First-principles data

amorphous Si2N2O, Ni on Si's site, mean over sites | HSE06 (remark: this method failed its lab check in oxides; a learned potential made the glass) | donor level (+/0) above E_v: 0.25 eV | donor level (+/0) below E_c: 4.43 eV | acceptor level (0/-) above E_v: 1.23 eV | acceptor level (0/-) below E_c: 3.46 eV | double acceptor level (-/2-) above E_v: 2.26 eV | double acceptor level (-/2-) below E_c: 2.42 eV
ScInTe3 [Cmc21], at 300 K | r2SCAN+rVV10 | κ_ph: 2.5 W/m-K | lattice contribution to thermal conductivity in the isotopically pure limit: 2.6 W/m-K | lattice thermal conductivity at a grain size of 100 nm: 1.6 W/m-K | lattice heat diffusivity: 2.1 mm²/s | isochoric volumetric heat capacity: 1.21 MJ/(m³ K) | heat-capacity-weighted anharmonic phonon linewidth as a percentage of frequency: 1.7
TlMnAlF6 (thallium manganese aluminum fluoride) [P312] | r2SCAN+U | m(Mn): 4.28 Bohr magnetons
C12H14CoLiN10O2 [C2/c] | r2SCAN+rVV10 | convex hull distance ΔE_hull: 202 meV atom⁻¹ | cohesive energy: 4.81 eV/atom | crystal density: 1.46 g/cm3
CaIn3Zn [I4mm] | AM05 | N(E) within ~0.2 eV of E_F: 0.227 states/eV per atom
intermetallic Co4Pt [Immm], fixed Co4Ni cell | PET-OMat-S (machine-learned potential) (remark: without LO-TO splitting) | highest optical phonon frequency at Γ: 322 cm⁻¹
BaHf2CuP4 (barium hafnium copper phosphide) [Cmcm] | r²SCAN | electric field gradient V_zz at Ba: -3.80 ×10²¹ V/m² | asymmetry parameter of the electric field gradient at Ba: 0.48 | abs(C_Q) for Ba: 21.7 MHz | position of the highest-frequency peak in the barium NQR spectrum: 11.2 MHz | electric field gradient V_zz at Hf: 2.35 ×10²¹ V/m² | asymmetry parameter of the electric field gradient at Hf: 0.39
TiSnNbO6 [P-31c] | r2SCAN+U | imaginary part of the dielectric constant due to interband transitions at 0.5 eV: 7.6 | imaginary part of the dielectric constant due to interband transitions at 0.75 eV: 9.0 | imaginary part of the dielectric constant due to interband transitions at 1 eV: 9.0 | imaginary part of the dielectric constant due to interband transitions at 1.25 eV: 4.5 | imaginary part of the dielectric constant due to interband transitions at 1.5 eV: 1.2 | imaginary part of the dielectric constant due to interband transitions at 2 eV: 1.3
intermetallic TaNi4Ga3 [R-3m] | r²SCAN | electric field gradient V_zz at Ta: -10.3 ×10²¹ V/m² | asymmetry parameter of the electric field gradient at Ta: 0.00 | abs(C_Q) for Ta: 787 MHz | position of the highest-frequency peak in the tantalum NQR spectrum: 169 MHz
intermetallic VFe2Rh3 [Cmmm] | r²SCAN | intraband plasma frequency: 4.06 eV | rms electron group velocity at E_F: 3.47 ×10⁵ m/s | resistivity–mean free path product (ρλ): 12.1 ×10⁻¹⁶ Ω m² | minimum unscreened plasma frequency: 3.68 eV | maximum plasma energy ħω_p: 4.72 eV | ρ_0λ along the best axis: 9.08 ×10⁻¹⁶ Ω m²
intermetallic SrIr2In2 [I4/mmm] | r2SCAN+rVV10 | formation enthalpy: -0.40 eV/atom
intermetallic ScCu4In(110) surface [F-43m], terminated by half a plane of Cu, with ScCu2In beneath | r²SCAN | work function Φ: 4.29 eV
diiron silicide [P-3m1], +1% equibiaxial strain in (0001), other strain components zero | MS1 (remark: doubtful) | total magnetic moment per atom: 0.67 μB/atom
Y4GeAs2 [I-42d] | r²SCAN | magnon bandwidth W: 710 meV
Zr4CuSi [P4/mcc] | r²SCAN | m(Zr): 0.07 Bohr magnetons | m(Cu): 0.04 Bohr magnetons
intermetallic Y6Co2Ga [Immm] | r²SCAN (remark: the magnetic order is undecided) | maximum local magnetic moment: 1.16 Bohr magnetons | saturation magnetisation μ_0M_s: 0.00 T | absolute value of the spin polarization at E_F: 0.00 % | E(lowest non-FM order) − E(FM): -2 meV per magnetic atom
KAg3Mn(CN)6 [P312] | r²SCAN | electric field gradient V_zz at K: 0.79 ×10²¹ V/m² | asymmetry parameter of the electric field gradient at K: 0.00 | abs(C_Q) for K: 1.15 MHz | position of the highest-frequency peak in the potassium NQR spectrum: 0.576 MHz | electric field gradient V_zz at Ag: -33.1 ×10²¹ V/m² | asymmetry parameter of the electric field gradient at Ag: 0.03
Ta4Ru2N (tantalum ruthenium nitride) [Fd-3m] | r²SCAN | Re ε_r at 633 nm wavelength: 0.83 | optical dielectric constant (imaginary part, 633 nm): 24
Ce4O3Cl4 [Pmm2] | r2SCAN+U | electron count per formula unit in the interstitial region: 0.18
indium(II) sulfide [R3m] | HSE06 | calculated bandgap: 1.66 eV [experimental value: InS (orthorhombic, Pnnm): band gap = 1.9 eV]
Li2NiTiO4 [P2/m] | r2SCAN+U | maximum integrated spin magnetization within an atomic sphere: 1.67 Bohr magnetons
NaLi3TiSe4 (sodium lithium titanium selenide) [P-43m] | r2SCAN+rVV10 | formation enthalpy: -1.34 eV/atom
MnTiO3(01-12) [R-3] on CaCO3(10-11) [R-3c], fit 2 | r2SCAN+rVV10 | work of separation: 0.969 J/m² | d_min (film–substrate): 1.97 angstrom | interface dipole potential: -0.0999 eV
LiScSi2O6 [C2/c], (001) surface, 7.5 Å film | PBEsol | calculated direct band gap: 2.316 eV